Computed values

Crystal	Symmetry	System	Theory	Remark	Electronic density of states near the Fermi level (within about 0.2 eV) [states/eV per atom]
(111)-oriented Hf2Rh6C surface	Fm-3m, No. 225	film thickness 4.6 Å	HSE12	doubtful	0.679